{"formula": "Na8UO6", "sg": "R-3", "xc": "r2SCAN+rVV10", "work function of the layer [eV]": 2.80, "M_tot (monolayer) [μB per formula unit]": 1.4, "layer thickness between outermost atomic planes [Å]": 4.70, "single-layer strain on separation from the parent crystal [%]": 2.1, "interlayer d-spacing of the bulk [Å]": 8.68, "shortest interlayer contact [Å]": 4.11}